Simulation summary

With r2SCAN, we obtain for ordered In0.2Ga0.4Al0.4 (P4/mbm) a L* of 97, a CIE a* of 0.00, a b* value of 0.00 and a CIELAB chroma C* of 0.00.
With r2SCAN, we obtain for Ir2MoSi3 (Pmc21) a L* of 70, a CIE a* of 1, a b* value of 1 and a CIELAB chroma C* of 2.
With r2SCAN, we obtain for FeS2Sc6 (P-62m) a L* of 75, a CIE a* of 0.00, a b* value of 5 and a CIELAB chroma C* of 5.
Calculations on CaPdTe (P63/mmc) with r2SCAN yield a L* of 73, a CIE a* of -2, a b* value of 3 and a CIELAB chroma C* of 3.